crystal & space group & functional & remark & average electron effective mass [m₀] \\
\hline
F8GaNb & Cmmm & rev-vdW-DF2 & doubtful & 6.46 \\
Bi3BrO4 & Pnna & r2SCAN & - & 0.38 \\
LaLiNpO5 & C2/c & r2SCAN & - & 5.30 \\
HfZr4S3Se7 & P3m1 & LDA & doubtful: the gap is so narrow that the bands may be inverted & 0.50 \\
C12H8MnN6O5 & P-1 & r²SCAN+rVV10 & - & 5.50 \\
CaO8V4 & C2/m & r²SCAN+U & - & 3.50 \\
Cl3GaH6N2 & C2/m & r²SCAN+rVV10 & - & 0.47 \\
CaCdP4Sn2 & I-4 & r²SCAN+D3(BJ)-ATM & - & 0.14 \\
Na2Ni2NpSe4 & P-1 & r2SCAN & - & 2.50 \\
F6LiNaPd & P42nm & r2SCAN & - & 4.10 \\
C18H20N2O6S2 & C2 & r²SCAN+rVV10 & - & 7.30 \\
LaAs2 & P21/c & r²SCAN+rVV10 & - & 0.46 \\
C12H10Br2N2 & P21/c & r²SCAN+rVV10 & - & 1.30 \\
Cd2SnSSe2 & P3m1 & LAK & - & 0.71 \\
As8O18Th & C2/c & r2SCAN & - & 7.50 \\
Ag2B2NiO6 & C2/m & r²SCAN+U & - & 2.90 \\
NaO5PTi & Pna21 & r2SCAN & - & 14.00 \\